According to r²SCAN+rVV10 with HSE06 band edges, Pnnm FeP2(010) on P-3m1 MgO2H2(0001) has a valence offset (film less substrate) of -0.28 eV and a conduction offset (film less substrate) of -5.20 eV.

According to r²SCAN+rVV10 with HSE06 band edges, Cmcm KCuO2(110) on P63/mmc MoTe2(0001) has a valence offset (film less substrate) of -0.751 eV and a conduction offset (film less substrate) of 0.984 eV.

At the r²SCAN+rVV10 with HSE06 band edges level, an Ia3̄ Pr₂O₃(100)/I4/mmm Ba₂SnO₄(001) heterostructure (remark: 4f levels left out) shows a valence offset (film less substrate) of -0.154 eV and a conduction offset (film less substrate) of 0.469 eV.

At the r²SCAN+rVV10 with HSE06 band edges level, an Amm2 BaTiO₃(100)/F4̄3m HoNiSb(100) heterostructure (remark: 4f levels left out) shows a valence offset (film less substrate) of -3.43 eV and a conduction offset (film less substrate) of -0.33 eV.

At the r²SCAN+rVV10 with HSE06 band edges level, a Fm3̄m NaCl(100)/P4̄m2 InGaAs₂(001) [zincblende (100)] heterostructure shows a valence offset (film less substrate) of -3.38 eV and a conduction offset (film less substrate) of 2.74 eV.

According to r²SCAN+rVV10 with HSE06 band edges, P42/mnm MgF2(100) on C2/m In2Ge2O7(110) has a valence offset (film less substrate) of -2.84 eV and a conduction offset (film less substrate) of 2.91 eV.

According to r²SCAN+rVV10 with HSE06 band edges, an I4/mmm Sr₂TiO₄(001)/P4̄m2 CdZnTe₂(001) [zincblende (100)] heterostructure has a valence offset (film less substrate) of -2.23 eV and a conduction offset (film less substrate) of -0.23 eV.

According to r²SCAN+rVV10 with HSE06 band edges, a Fm3̄m MgSe(100)/Fd3̄m Si(100) heterostructure has a valence offset (film less substrate) of -1.10 eV and a conduction offset (film less substrate) of 0.326 eV.

At the r²SCAN+rVV10 with HSE06 band edges level, a Fm3̄m K₂Pt(110)/F4̄3m InP(110) heterostructure shows a valence offset (film less substrate) of -0.400 eV and a conduction offset (film less substrate) of 0.0427 eV.

At the r²SCAN+rVV10 with HSE06 band edges level, a P2₁/c LaVO₄(001)/Pnma CaH₂(100) heterostructure shows a valence offset (film less substrate) of -2.58 eV and a conduction offset (film less substrate) of -1.59 eV.

According to r²SCAN+rVV10 with HSE06 band edges, Pnma SrCaSi(001) on Pm-3m TlCl(110) has a valence offset (film less substrate) of 2.26 eV and a conduction offset (film less substrate) of 0.83 eV.

According to r²SCAN+rVV10 with HSE06 band edges, a P6₃mc AlN(101̄0)/R3̄c Ga₂O₃(101̄1) heterostructure, coincidence cell 2 has a valence offset (film less substrate) of 1.34 eV and a conduction offset (film less substrate) of 2.34 eV. In experiments on the interface of AlN with Ga2O3, the valence band offset is 0.72 eV (Ga2O3's edge is the higher, AlN by thermal ALD, XPS Kraut method). In experiments on the interface of AlN with Ga2O3 (β), the conduction band offset is 0.58 eV (in size, AlN by plasma-enhanced CVD).

According to r²SCAN+rVV10 with HSE06 band edges, Pna21 CdP2(100) on Fd-3m La2Zr2O7(110) has a valence offset (film less substrate) of 2.43 eV and a conduction offset (film less substrate) of -1.00 eV.

According to r²SCAN+rVV10 with HSE06 band edges, a Pmc2₁ InGaN₂(010) [wurtzite (10-10)]/P4₂/mnm TiO₂(100) heterostructure has a valence offset (film less substrate) of 1.39 eV and a conduction offset (film less substrate) of -0.386 eV.

At the r²SCAN+rVV10 with HSE06 band edges level, Fm-3m ZrO2(110) on Pnma GeS(001) shows a valence offset (film less substrate) of -2.38 eV and a conduction offset (film less substrate) of 0.931 eV.

According to r²SCAN+rVV10 with HSE06 band edges, a P3̄m1 CaZn₂As₂(101̄1)/Cmcm KCuO₂(110) heterostructure has a valence offset (film less substrate) of 2.55 eV and a conduction offset (film less substrate) of 0.823 eV.